PBEsol gives Pb₂Sn₄BeCdTe₈ (Fmmm) a unit cell volume of 1897 Å³ and a number of atoms in the cell of 64. HSE06 gives Ga₂AlSb₃ (P3m1) a unit cell volume (Z = 2) of 348.8 Å³. PET-OMat-S+D3(BJ) (machine-learned potential) predicts that KLuS2 (R-3m) has a unit cell volume (hexagonal axes) of 288.4 Å³, a number of atoms in the cell of 12 and a volume per atom of 24.03 Å³. r²SCAN predicts that CuNb2O6 (Pbcn) has a unit cell volume of 407.9 Å³ and a number of formula units Z of 4. PBEsol gives Hf₃Ru₂Ni (P4/mmm) a unit cell volume (6 atoms) of 97.19 Å³. r²SCAN+SOC gives ScPd₆Te (P4/mmm) a unit cell volume (Z = 1) of 129.5 Å³. r²SCAN predicts that AuAgPd2In2 (P3m1) has a unit cell volume of 105.1 Å³ and a number of formula units Z of 1. r²SCAN+rVV10 predicts that Hf2Br3Cl3 (Amm2) has a unit cell volume of 450.4 Å³, a number of formula units Z of 2 and a volume per atom of 28.15 Å³.